Computed values

BiSnPS6 (space group R3), under biaxial strain of +3% in the (0001) plane / rev-vdW-DF2 / elastic strain energy 12.62 meV/atom / direction-averaged in-plane stress σ_ip (positive for tension) 3.039 GPa
NiGe2 (space group Cmce), (010) in-plane biaxial strain of +2%, no out-of-plane cell relaxation / DFT (r2SCAN) (remark: doubtful) / elastic strain energy 9.804 meV/atom
MoAu5 (space group P2/m), under biaxial strain of -1.6% in the (001) plane / EAM (force field) / elastic strain energy 1.959 meV/atom / direction-averaged in-plane stress σ_ip (positive for tension) -1.206 GPa
NaSr2AcTe2Se2 (space group P2/m), uniaxial strain ε = +2% along [010] / DFT (PBEsol) / elastic strain energy 2.291 meV/atom / tension-positive uniaxial stress 1.127 GPa